When orthorhombic Zn4SSe2Te [Amm2] is calculated with Stillinger-Weber (force field), the unit-cell volume is 377.6 Å³, the number of formula units Z is 2 and the volume per atom is 23.60 Å³.